SevenNet-0 (machine-learned potential) run on Sr₂NiPdSe₄ in C2/m, #12 finished: unit cell volume (16 atoms) = 414.1 Å³, volume per atom = 25.88 Å³